Simulation summary

| formula | space group | theory | bulk modulus [GPa] |
|---|---|---|---|
| Be₂HgZnTe₄ | Pmm2 | N12 | 46 |